First-principles data

- a-Hf₀.₇₆Al₀.₁₆Ti₀.₀₈O₁.₉₂: r2SCAN+rVV10 (remark: a learned potential made the glass) minimum thermal conductivity κ_min at 300 K from the Cahill model 0.94 W m-1 K-1, Cahill-Pohl minimum thermal conductivity at high temperature 1.0 W m-1 K-1, vL 4.86 km/s, vT 2.49 km/s
- a-Se₀.₅₁Te₀.₄As₀.₀₉: r2SCAN+rVV10 (remark: a learned potential made the glass; its conductivities tend to be high) minimum thermal conductivity κ_min at 300 K from the Cahill model 0.23 W m-1 K-1, Cahill-Pohl minimum thermal conductivity at high temperature 0.24 W m-1 K-1, vL 2.09 km/s, vT 1.11 km/s
- a-S₀.₅₃Ge₀.₃₅Sn₀.₁₂: r2SCAN+rVV10 (remark: a learned potential made the glass; its conductivities tend to be high) minimum thermal conductivity κ_min at 300 K from the Cahill model 0.43 W m-1 K-1, Cahill-Pohl minimum thermal conductivity at high temperature 0.44 W m-1 K-1, vL 3.17 km/s, vT 1.76 km/s
- amorphous Si51Al34La15 oxynitride with 39% N: r2SCAN+rVV10 (remark: a learned potential made the glass) minimum thermal conductivity κ_min at 300 K from the Cahill model 1.2 W m-1 K-1, Cahill-Pohl minimum thermal conductivity at high temperature 1.5 W m-1 K-1, vL 6.89 km/s, vT 3.82 km/s
- amorphous Hf67Zr20Si13 oxide: r2SCAN+rVV10 (remark: a learned potential made the glass) minimum thermal conductivity κ_min at 300 K from the Cahill model 0.96 W m-1 K-1, Cahill-Pohl minimum thermal conductivity at high temperature 1.1 W m-1 K-1, vL 5.00 km/s, vT 2.65 km/s
- amorphous hafnium zirconium aluminum silicon oxynitride (Zr/(Hf+Zr+Al+Si) = 0.17, Al/(Hf+Zr+Al+Si) = 0.1, Si/(Hf+Zr+Al+Si) = 0.05, N/(N+O) = 0.2): r2SCAN+rVV10 (remark: a learned potential made the glass) minimum thermal conductivity κ_min at 300 K from the Cahill model 0.96 W m-1 K-1, Cahill-Pohl minimum thermal conductivity at high temperature 1.1 W m-1 K-1, vL 5.09 km/s, vT 2.67 km/s
- a-S₀.₇₆As₀.₂₄: r2SCAN+rVV10 (remark: a learned potential made the glass; its conductivities tend to be high) minimum thermal conductivity κ_min at 300 K from the Cahill model 0.32 W m-1 K-1, Cahill-Pohl minimum thermal conductivity at high temperature 0.33 W m-1 K-1, vL 2.53 km/s, vT 1.35 km/s
- a-N-Si (45 at.% Si, balance N, density 3.016 g/cm³): r2SCAN+rVV10 (remark: a learned potential made the glass) minimum thermal conductivity κ_min at 300 K from the Cahill model 1.6 W m-1 K-1, Cahill-Pohl minimum thermal conductivity at high temperature 2.4 W m-1 K-1, vL 10.1 km/s, vT 5.90 km/s
- a-Zn₀.₇₄Si₀.₁₄W₀.₁₂O₁.₃₈: r2SCAN+rVV10 (remark: a learned potential made the glass) minimum thermal conductivity κ_min at 300 K from the Cahill model 0.91 W m-1 K-1, Cahill-Pohl minimum thermal conductivity at high temperature 1.0 W m-1 K-1, vL 4.85 km/s, vT 2.42 km/s
- a-ZnSnOx (Zn:Sn = 57:43): r2SCAN+rVV10 (remark: a learned potential made the glass) minimum thermal conductivity κ_min at 300 K from the Cahill model 0.98 W m-1 K-1, Cahill-Pohl minimum thermal conductivity at high temperature 1.1 W m-1 K-1, vL 5.26 km/s, vT 2.64 km/s
- a-Ta₀.₅₂Ti₀.₂₁Ge₀.₂Nb₀.₀₇O₂.₂₉: r2SCAN+rVV10 (remark: a learned potential made the glass) minimum thermal conductivity κ_min at 300 K from the Cahill model 0.80 W m-1 K-1, Cahill-Pohl minimum thermal conductivity at high temperature 0.87 W m-1 K-1, vL 4.25 km/s, vT 2.37 km/s
- a-Hf₀.₄₅Si₀.₃₄Al₀.₁₁Y₀.₁O₁.₉: r2SCAN+rVV10 (remark: a learned potential made the glass) minimum thermal conductivity κ_min at 300 K from the Cahill model 0.95 W m-1 K-1, Cahill-Pohl minimum thermal conductivity at high temperature 1.1 W m-1 K-1, vL 4.99 km/s, vT 2.64 km/s
- a-Te₀.₃₇S₀.₂₇Se₀.₂₃Sb₀.₁₃: r2SCAN+rVV10 (remark: a learned potential made the glass; its conductivities tend to be high) minimum thermal conductivity κ_min at 300 K from the Cahill model 0.25 W m-1 K-1, Cahill-Pohl minimum thermal conductivity at high temperature 0.26 W m-1 K-1, vL 2.23 km/s, vT 1.20 km/s
- a-Te₀.₅₈Se₀.₂₆As₀.₁₆: r2SCAN+rVV10 (remark: a learned potential made the glass; its conductivities tend to be high) minimum thermal conductivity κ_min at 300 K from the Cahill model 0.23 W m-1 K-1, Cahill-Pohl minimum thermal conductivity at high temperature 0.23 W m-1 K-1, vL 2.13 km/s, vT 1.13 km/s
- amorphous H50B20N18C12 at 2.376 g/cm³: r2SCAN+rVV10 (remark: a learned potential made the glass; the glass is under strong stress) minimum thermal conductivity κ_min at 300 K from the Cahill model 2.1 W m-1 K-1, Cahill-Pohl minimum thermal conductivity at high temperature 5.3 W m-1 K-1, vL 12.8 km/s, vT 6.84 km/s
- a-Hf₀.₉₅Nb₀.₀₅O₂.₀₂: r2SCAN+rVV10 (remark: a learned potential made the glass) minimum thermal conductivity κ_min at 300 K from the Cahill model 0.95 W m-1 K-1, Cahill-Pohl minimum thermal conductivity at high temperature 1.1 W m-1 K-1, vL 5.01 km/s, vT 2.56 km/s
- amorphous In62Ge18Sn13Zn7 oxide: r2SCAN+rVV10 (remark: a learned potential made the glass) minimum thermal conductivity κ_min at 300 K from the Cahill model 0.90 W m-1 K-1, Cahill-Pohl minimum thermal conductivity at high temperature 1.0 W m-1 K-1, vL 4.96 km/s, vT 2.47 km/s
- amorphous lanthanum magnesium oxide (Mg/(La+Mg) = 0.25): r2SCAN+rVV10 (remark: a learned potential made the glass) minimum thermal conductivity κ_min at 300 K from the Cahill model 0.73 W m-1 K-1, Cahill-Pohl minimum thermal conductivity at high temperature 0.80 W m-1 K-1, vL 4.57 km/s, vT 2.31 km/s
- amorphous Si55H45 at 2.042 g/cm³: r2SCAN+rVV10 (remark: a learned potential made the glass) minimum thermal conductivity κ_min at 300 K from the Cahill model 1.2 W m-1 K-1, Cahill-Pohl minimum thermal conductivity at high temperature 1.4 W m-1 K-1, vL 6.77 km/s, vT 3.70 km/s
- a-Hf₀.₅₃Sc₀.₄₇O₁.₇₇: r2SCAN+rVV10 (remark: a learned potential made the glass) minimum thermal conductivity κ_min at 300 K from the Cahill model 1.0 W m-1 K-1, Cahill-Pohl minimum thermal conductivity at high temperature 1.2 W m-1 K-1, vL 5.44 km/s, vT 2.84 km/s
- amorphous aluminum hafnium silicon oxynitride (Hf/(Al+Hf+Si) = 0.24, Si/(Al+Hf+Si) = 0.21, N/(N+O) = 0.28): r2SCAN+rVV10 (remark: a learned potential made the glass) minimum thermal conductivity κ_min at 300 K from the Cahill model 1.2 W m-1 K-1, Cahill-Pohl minimum thermal conductivity at high temperature 1.4 W m-1 K-1, vL 6.30 km/s, vT 3.45 km/s
- amorphous Al53Y47 oxynitride with 39% N: r2SCAN+rVV10 (remark: a learned potential made the glass) minimum thermal conductivity κ_min at 300 K from the Cahill model 1.1 W m-1 K-1, Cahill-Pohl minimum thermal conductivity at high temperature 1.4 W m-1 K-1, vL 6.50 km/s, vT 3.52 km/s
- a-Al₀.₆₁Ti₀.₂₉La₀.₁O₁.₆₅: r2SCAN+rVV10 (remark: a learned potential made the glass) minimum thermal conductivity κ_min at 300 K from the Cahill model 1.3 W m-1 K-1, Cahill-Pohl minimum thermal conductivity at high temperature 1.5 W m-1 K-1, vL 6.75 km/s, vT 3.63 km/s
- a-Te₀.₄₂Ge₀.₄Se₀.₁₈: r2SCAN+rVV10 (remark: a learned potential made the glass; its conductivities tend to be high) minimum thermal conductivity κ_min at 300 K from the Cahill model 0.28 W m-1 K-1, Cahill-Pohl minimum thermal conductivity at high temperature 0.28 W m-1 K-1, vL 2.40 km/s, vT 1.32 km/s